| crystal | space group | functional | remark | result |
|---|---|---|---|---|
| CuAlSn2O6 | R3, No. 146 | rigid-ion Morse (force field) | - | unit-cell volume (hexagonal axes, Z = 3) 310.6 Å³ |
| YPt2B | P6222, No. 180 | r²SCAN | - | unit cell volume (Z = 3) 195.2 Å³ |
| tetragonal lanthanum orthovanadate | - | PET-OMat-S (machine-learned potential) | - | volume of the conventional unit cell (24 atoms) 374.5 Å³ |
| TiGe2 (titanium digermanide) | Immm, No. 71 | RPBE | - | volume of the unit cell 100.8 Å³; number of atoms in the cell 6 |
| TaPd4Au4 | I4/mmm, No. 139 | r²SCAN | - | volume of the unit cell (Z = 2) 291.8 Å³ |
| Ti5C2S | P21/c, No. 14 | r²SCAN | - | unit-cell volume (32 atoms) 419.5 Å³ |
| TaCu | R-3m, No. 166 | ADP (force field) | doubtful: it relaxed to a cell whose proportions differ from the given one's by over 8% | volume of the conventional unit cell (hexagonal axes) 96.20 Å³; number of formula units Z 3 |
| Hf2Zr3C5 | R-3m, No. 166 | GGA-PBEsol | - | unit-cell volume (hexagonal axes) 375.8 Å³; number of atoms in the cell 30 |
| In2SnS4 | Pnma | r²SCAN | - | unit cell volume 651.8 Å³; number of formula units Z 4 |
| MgY2GeO6 | R-3 | GGA-PBEsol | - | unit cell volume (hexagonal axes) 327.6 Å³; number of formula units Z 3; volume per atom 10.92 Å³ |
| Mo2Co3Pt2Ni | I-4m2, No. 119 | r²SCAN | doubtful | unit cell volume 208.1 Å³; number of formula units Z 2 |
| AgIn6Sn | P4/mmm | GGA-PBEsol | - | cell volume V 193.8 Å³; number of formula units Z 1; volume per atom 24.23 Å³ |
| MnRu4Ir | Pm, No. 6 | GGA-PBEsol | - | cell volume 78.81 Å³; number of formula units Z 1 |
| TaHfW4 | C2/m, No. 12 | r²SCAN | - | unit cell volume (Z = 2) 203.7 Å³ |
| Sr2Pt4InGe3 | P-4m2, No. 115 | r²SCAN | - | unit cell volume (10 atoms) 204.6 Å³ |
| HoAu2 | I4/mmm, No. 139 | BEEF-vdW | - | conventional cell volume (6 atoms) 128.8 Å³ |